Calculated properties

NiFe₃Mn (No. 160), (11-20)-oriented surface, t_film = 6.1 Å | HSE12s (remark: doubtful) | work function Φ: 3.60 eV
GeSbTe₃, atomically thin sheet | HSE06 hybrid DFT | work function Φ: 5.05 eV
SnAg₄Pd, slab model of the (100) surface, approximately 9 Å thick, indexed in the ordered unit cell, with Ni on the outermost Ag sites | TM | work function Φ: 4.76 eV
ZrGe (No. 62), (110)-oriented surface | r2SCAN meta-GGA | work function Φ: 3.65 eV
Sn₄AuNi₂ (No. 166), (11-20)-oriented surface, t_film = 8.4 Å | r2SCAN meta-GGA | work function Φ: 4.61 eV
Ta₂Hf₂C₃ (No. 12), (201)-oriented surface, Hf termination above C | r2SCAN meta-GGA | work function Φ: 3.28 eV
OsW (No. 51), (001)-oriented surface | r2SCAN meta-GGA | work function Φ: 4.89 eV
ReYB₂ (No. 62), (101)-oriented surface | r2SCAN meta-GGA | work function Φ: 2.79 eV
BaTiNiAs2, (100) film, about 12 Å thick | DFT (PBEsol) | work function Φ: 3.85 eV
SnAgLu (No. 189), (11-21)-oriented surface, AgSn termination above Lu | r2SCAN meta-GGA | work function Φ: 3.99 eV
AuBaGe₂ (No. 63), (100)-oriented surface, t_film = 11.8 Å | DFT-LDA | work function Φ: 3.15 eV
ZnCuLaP₂ (No. 156), (10-12)-oriented surface, P termination above LaCu | r2SCAN meta-GGA | work function Φ: 3.54 eV
Ni₅V (No. 12), (110)-oriented surface, t_film = 12.5 Å | DFT (PBEsol) | work function Φ: 4.92 eV
CaBi2RhO6 (P21/c), (010) surface, ending in half a plane of O over O, BiO, CaRh, BiO, O and 2 O | r2SCAN meta-GGA | work function Φ: 4.97 eV
Sc₅Se₂ (No. 15), (310)-oriented surface | r2SCAN meta-GGA | work function Φ: 3.12 eV
antiperovskite Sr3PbO (Pm-3m), (110) surface | r2SCAN+rVV10 | work function Φ: 1.94 eV